First-principles data

According to hybrid DFT (HSE06), K2NaAs [No. 63] has a calculated Eg (direct) of 0.68 eV, a calculated band-gap energy (incl. SOC) of 0.60 eV, a density of 2.13 g cm⁻³ and an energy above the convex hull of competing phases of 47 meV per atom.

According to hybrid DFT (HSE06), BSb [No. 216] has a calculated Eg (direct) of 3.58 eV.

According to r2SCAN+U, Fe2HfSnO6 [No. 1] has a calculated Eg (direct) of 2.16 eV and a calculated band-gap energy (incl. SOC) of 2.05 eV.

At the hybrid DFT (HSE06) level, TiTa3O6 [No. 148] shows a calculated Eg (direct) of 1.36 eV and a calculated band-gap energy (incl. SOC) of 1.26 eV.

At the hybrid DFT (HSE06) level, C12H17ClN3O6 [No. 43] shows a calculated Eg (direct) of 2.14 eV.

According to hybrid DFT (HSE06), SrEr2Se4 [No. 62] (remark: 4f levels left out) has a calculated Eg (direct) of 2.16 eV and a calculated band-gap energy (incl. SOC) of 2.08 eV.

According to r2SCAN+rVV10, C2H3N3S [No. 14] has a calculated Eg (direct) of 3.65 eV.

According to hybrid DFT (HSE06), Cs2AgFeCl6 [No. 225] has a calculated Eg (direct) of 2.17 eV.

According to hybrid DFT (HSE06), KGaF4 [Cmcm] has a calculated Eg (direct) of 8.19 eV and a calculated band-gap energy (incl. SOC) of 7.96 eV.

At the GW (G0W0 from r2SCAN) level, Ge3As2Se6 [No. 166] shows a calculated Eg (direct) of 0.53 eV, a quasiparticle weight at the valence band maximum of 0.77, a spectral weight of the quasiparticle peak at the CBM of 0.77, a calculated band-gap energy (incl. SOC) of 0.48 eV and a calculated direct band gap with SOC of 0.48 eV.

According to hybrid DFT (HSE06), Rb2AgBrF3 [No. 38] has a calculated Eg (direct) of 1.82 eV.

At the r2SCAN+rVV10 level, Tl3IBr2 [No. 71] shows a calculated Eg (direct) of 2.17 eV and a calculated band-gap energy (incl. SOC) of 1.90 eV.